crystal  functional  remark  result
AlAs/Si0.09375Ge0.90625 on GaAs(110)  HSE06 + spin-orbit coupling  this method failed a lab check: barrier for electrons  electron barrier from the first layer into the second -0.007 eV
tetragonal Ti5Si4 (100) on CaFe2O4-type SrY2O4 (100)  r²SCAN+rVV10  this method failed a lab check: work of separation  work of separation 1.83 J/m²